Computed values

At the DFT (r2SCAN) level, rhombohedral iridium(III) fluoride [R$\bar{3}$c] (at 600 K) shows an intragrain lattice thermal conductivity along a for a grain size of 100 nm of 7.4 W/m·K, a single-grain lattice thermal conductivity κ$_l$ (b axis, 100 nm grain) of 7.4 W/m·K and a lattice contribution to the thermal conductivity along c within one grain of size 100 nm of 11 W/m·K.